DFT results

| crystal | symmetry | system | functional | remark | result |
|---|---|---|---|---|---|
| orthorhombic Cs2S(100) grown on tetragonal Cu2ZnSnS4(100), lattice match 2 | - | - | r²SCAN+rVV10 with HSE06 band edges | - | VBO (Cs2S − Cu2ZnSnS4) 0.169 eV; CBO (Cs2S − Cu2ZnSnS4) 2.06 eV |
| Cs2LiGdCl6 | Fm-3m | - | r²SCAN+rVV10 shifted to the HSE06 gap | - | E_onset (direct absorption, α = 10/μm) 7.34 eV; 589 nm absorption coefficient due to k-conserving transitions 0.00 per μm; η_max of an ideal 0.5 μm thick solar cell (direct transitions only) 0.0 % |
| AuSb2Se | Pmmm | - | DFT (r2SCAN) | - | average volume per atom 23.8 Å^3/atom |
| C14H19CrNO2S2 | P-1 | - | r²SCAN+rVV10 | - | formation energy per atom -0.18 eV atom⁻¹ |
| lanthanum diphosphide | Cc | valence-band holes | r²SCAN + SOC | The undoped crystal's own electrons and holes change the coefficient by 10 μV/K or more up to 10¹⁸ per cm³ at 600 K and up to 10¹⁹ at 900 K, and the second set's often at heavier doping and lower temperature too. Those values, of which some even have their sign reversed, hang on the gap, and on giving electrons and holes the same relaxation time. r2SCAN usually makes a gap too narrow. HSE06 gives these bands a gap of 1.02 eV | thermoelectric power at 300 K and a carrier density of 1e+18 cm⁻³ 459 uV/K; thermoelectric power at 300 K and a carrier density of 1e+19 cm⁻³ 265 uV/K; thermoelectric power at 300 K and a carrier density of 1e+20 cm⁻³ 104 uV/K; thermoelectric power at 300 K and a carrier density of 1e+21 cm⁻³ 32 uV/K |
| FInRa2Sb2 (100) surface | P42/mcm | - | DFT (r2SCAN) | may be polar | surface energy 0.58 J/m2 |
| BiSc3 | I4/mmm | - | DFT (r2SCAN) | - | net spin moment with SOC 1.65 μB per formula unit |
| grumiplucite (Bi2HgS4) | C2/m | - | r²SCAN+rVV10 | - | mean atoms-in-molecules (AIM) charge on Bi 1.37 e; mean atoms-in-molecules (AIM) charge on Hg 0.58 e; mean atoms-in-molecules (AIM) charge on S -0.83 e |
| K2Ti2O3Se2 | C2/m | - | hybrid DFT (HSE06) | - | calculated minimum direct energy gap 2.54 eV; calculated band gap including spin-orbit coupling 2.38 eV |
| FrCsAgGaF6 | F-43m | - | DD-PBE0 | - | calculated bandgap energy 7.12 eV |
| BCuNb | P-62m | - | MS1 | - | calculated bandgap energy 0.00 eV |
| cubic TiN(100)/rhombohedral RbYS2(10-14) junction | - | - | r²SCAN+rVV10 | this method failed a lab check: work of separation | work of separation 0.716 J/m2 |
| Au4Ba2LiMgZn4 | C2/m | - | DFT (r2SCAN) | - | softest optical mode frequency at q = 0 (negative if unstable) 40.44 cm-1 |
| AgAl3Ca3 | C2/m | - | DFT (r2SCAN) | - | Ca 3d partial density of states at the Fermi level per eV per Ca atom 0.49; Ag 4d partial density of states at the Fermi level per eV per Ag atom 0.063; Al 3p partial density of states at the Fermi level per eV per Al atom 0.83 |
| Be4CdTe5 (1110) surface | I-4m2 | Te termination above CdBe4Te3, from the bulk band edges | hybrid DFT (HSE06) | - | surface ionization energy 5.42 eV |
| As2BaGeO8 | C2/m | evaluated at temperature T = 300 K | DFT (r2SCAN) | - | third- to second-order force ratio F_3/F_2 in percent at classical thermal displacements 14; percentage of the inverse lifetime of heat-carrying phonons due to four-phonon collisions 17; percentage of lattice thermal conductivity from wave-like tunnelling 11 |
| BIn3P4 | Amm2 | - | DFT (LDA) | doubtful: it includes the strain energy of another functional's geometry | formation energy per atom 0.00 eV atom⁻¹ |
| Cs2Cu2PaSe4 | C2/m | - | r²SCAN+rVV10 | - | ΔE_hull 0.0 meV per atom; E_coh 4.27 eV atom⁻¹; crystallographic density D_x 6.24 g/cm3; heat of formation with spin-orbit effects included -1.209 eV atom⁻¹ |
| AsAu2Ba6 | Pnnm | - | DFT (r2SCAN) | - | Ba 5d partial density of states at the Fermi level per eV per Ba atom 0.80; Au 5d partial density of states at the Fermi level per eV per Au atom 0.020; As 4s partial density of states at the Fermi level per eV per As atom 0.018; As 4p partial density of states at the Fermi level per eV per As atom 0.33 |
| CoGe2Ni3 | P4mm | biaxial ε_∥ = +1.6%, (001) plane | DFT (LDA) | - | calculated bandgap energy 0.00 eV |
| Ba2CaO6Re | P-1 | - | DFT (r2SCAN) | has imaginary modes; may be too low, without LO-TO splitting | ω_max 810 cm-1 |
| InOY3 | P63/mmc | - | DFT (r2SCAN) | - | K_0 73 GPa |
| fluorite neptunium dioxide | - | - | PBEsol+SOC | - | highest spin magnetic moment among all atomic sites 2.742 Bohr magnetons; largest orbital moment magnitude on any atom 2.381 Bohr magnetons |
| Al2BaGe2O8 | C2/c | Sb(Ge) center, 8f site at (0.08, 0.37, 0.52) | r²SCAN with HSE06 band edges | - | ZPL (h⁺ capture at q = 0) 3.73 eV; E_rel (h⁺ capture at q = 0) 1.93 eV; average phonon energy ⟨ħω⟩ for hole trapping at a defect of charge 0 53 meV; classical barrier ΔE_b for non-radiative hole capture in the 0 charge state 0.42 eV; emission peak energy for radiative hole capture in charge state 0 1.80 eV; spectral width of the emission at T = 300 K (h⁺ capture, initial q = 0) 0.86 eV |
| BiCMgSc2 | P4/mmm | - | DFT (r2SCAN) | - | elastic stiffness C11 194 GPa; elastic stiffness C12 46.0 GPa; elastic stiffness C13 48.2 GPa; elastic stiffness C33 165 GPa; elastic stiffness C44 72.3 GPa; elastic stiffness C66 68.0 GPa |
| CdHgSTe | Cm | +3.6% shear strain between [010] and [001] | DFT (PBEsol) | - | softest optical mode frequency at q = 0 (negative if unstable) 21.75 cm-1 |
| Ga0.75B0.25N | P63mc | randomly mixed alloy | DFT (r2SCAN) | - | alloy mixing energy E_mix 187.7 meV per atom; regular-solution coefficient of the mixing energy 2.002 eV per shared site; crystallographic density D_x 5.80 g/cm3; volume in excess of the Vegard's law prediction 1.1 % |
| Ag4FS | P-1 | - | DFT (r2SCAN) | - | mean Ag Bader volume 17.5 Å³; mean S Bader volume 20.0 Å³; mean F Bader volume 12.1 Å³ |
| FeGa3 | P42/mnm | - | DFT (r2SCAN) | - | slope of ω(P) for the highest-energy phonon 4.6 cm-1/GPa; γ_i of the highest-frequency mode 1.57; γ_min for phonon modes with ω ≥ 50 cm-1 -0.7; B 117 GPa |
| Hf3Sn (110) surface | Cmcm | - | r²SCAN+rVV10 | - | vacuum work function 4.22 eV |
| Ta8Cu | I4/mmm | - | hybrid DFT (HSE06) | - | N(E) within ~0.2 eV of E_F 0.669 states/eV per atom |
| CoF8Na6 | Fm-3m | - | r²SCAN+U shifted to the HSE06 gap | - | E_onset (direct absorption, α = 10/μm) 8.23 eV; 589 nm absorption coefficient due to k-conserving transitions 0.00 per μm; η_max of an ideal 0.5 μm thick solar cell (direct transitions only) 0.0 % |